First-principles data

r2SCAN+rVV10 predicts that La6RuSb2 (P-62m, hexagonal) has a net μ_spin (SOC) of 2.04 μB per formula unit.

r²SCAN predicts that UW4C4 (P4/m, tetragonal) has a net μ_spin (SOC) of 0.04 μB per formula unit.

r2SCAN+rVV10 predicts that Y5Si2Te2 (Cmce, orthorhombic) has a net μ_spin (SOC) of 1.80 μB per formula unit.

r²SCAN gives Ba4Ag3Te (Pm, monoclinic) a net μ_spin (SOC) of 0.67 μB per formula unit.

r2SCAN+U gives BiV5O10 (C2/m, monoclinic) a net μ_spin (SOC) of 6.99 μB per formula unit.

r²SCAN predicts that V11W2 (R-3m, rhombohedral) has a net μ_spin (SOC) of 0.32 μB per formula unit.

r²SCAN predicts that Y8RhAu2 (C2/m, monoclinic) has a net μ_spin (SOC) of 1.13 μB per formula unit.

r²SCAN gives La5Sn4 (Pnma) a net μ_spin (SOC) of 0.86 μB per formula unit.

r²SCAN gives Ta2Ni9Sn (P4/mmm) a net μ_spin (SOC) of 0.97 μB per formula unit.

r2SCAN+U predicts that BiCo4O8 (C2/m, monoclinic) has a net μ_spin (SOC) of 1.00 μB per formula unit.

r2SCAN+rVV10 gives La6PtP2Se3 (C2/m, monoclinic) a net μ_spin (SOC) of 0.48 μB per formula unit.

r2SCAN+rVV10 gives Nb5Te8 (C2/m, monoclinic) a net μ_spin (SOC) of 1.78 μB per formula unit.